Simulation summary

CsZnAs (P-6m2, No. 187)
functional: r2SCAN
unit cell volume (3 atoms): 92.05 Å³

Bi3Ga5O12 (P2, No. 3)
functional: r2SCAN
unit cell volume: 805.8 Å³
number of formula units Z: 3

NaHP2O6 (Cc, No. 9)
functional: r2SCAN
unit cell volume: 524.0 Å³
number of atoms in the cell: 40

CuBC4N4 (P-43m)
functional: MS2
unit cell volume (10 atoms): 156.9 Å³

Ti5C2N3 (P-6m2)
functional: r2SCAN
unit cell volume (10 atoms): 101.2 Å³

Ho3Pd3Ga8 (Immm, No. 71)
functional: r2SCAN
unit cell volume (Z = 2): 499.2 Å³

Sc5HfMn4 (P4/mmm)
functional: r2SCAN+rVV10
unit cell volume (Z = 1): 200.3 Å³

CaAuRuSi2 (I-4m2, No. 119)
functional: HSE06
unit cell volume (10 atoms): 171.6 Å³

1T-HfS2 (P-3m1, No. 164)
functional: PBE+D3(BJ)
unit cell volume: 64.68 Å³
number of formula units Z: 1

Zn2GaTaN4 (Pbca, No. 61)
functional: r2SCAN
unit cell volume: 794.2 Å³
number of formula units Z: 8
volume per atom: 12.41 Å³

Cd2InSbS4Br2 (Cm, No. 8)
functional: PBE
unit cell volume: 558.3 Å³
number of formula units Z: 2

ThS (P6_3/mmc, No. 194)
functional: PBEsol
unit cell volume: 91.40 Å³
number of formula units Z: 2
volume per atom: 22.85 Å³

CaPtSi (P4/nmm, No. 129)
functional: LAK
unit cell volume (Z = 2): 124.3 Å³

Hf3N4 (I-43d, No. 220)
functional: MACE-MPA-0 (machine-learned potential)
unit cell volume: 434.5 Å³
number of atoms in the cell: 28

La2Ru2GaSi (P4mm, No. 99)
functional: PBEsol
unit cell volume (Z = 1): 128.3 Å³

Ni2Pt2Al (C2/m)
functional: r2SCAN
unit cell volume: 130.0 Å³
number of atoms in the cell: 10

WRu (Pm-3m, No. 221)
functional: HSE06
unit cell volume: 29.88 Å³
number of formula units Z: 1

Rb2AgPdCl5 (I4mm, No. 107)
functional: HSE06
unit cell volume: 561.6 Å³
number of atoms in the cell: 18

Cs2CaI3Cl (Immm, No. 71)
functional: PBEsol
unit cell volume (Z = 2): 621.3 Å³

C9H20Cl2N2O5Pt (P-1, No. 2)
functional: r2SCAN+rVV10
unit cell volume: 712.1 Å³
number of atoms in the cell: 78

α-GeSe (Pnma, No. 62)
functional: rev-vdW-DF2
unit cell volume (Z = 4): 188.8 Å³

Zr6MnBi2 (P-62m, No. 189)
functional: PBEsol
unit cell volume: 193.0 Å³
number of formula units Z: 1

CdTi4P4S (I4/mmm, No. 139)
functional: PBEsol
unit cell volume (20 atoms): 369.3 Å³

BiGaH6 (Fm-3m, No. 225)
functional: PET-OMAD-S (machine-learned potential)
unit cell volume (32 atoms): 446.5 Å³